First-principles data

Formula  Symmetry  Theory  Result
HgZnTe2  P-4m2  PBEsol  conventional cell volume 123.9 Å³; number of formula units Z 1
CaZn2  Fd-3m  MS-PBEl  conventional cell volume (Z = 8) 479.5 Å³